Calculated properties

- Sr3Pd2Au2Si4 in No. 71: r²SCAN bulk modulus 83 GPa
- YPdCuZn in R3m: r²SCAN bulk modulus 88 GPa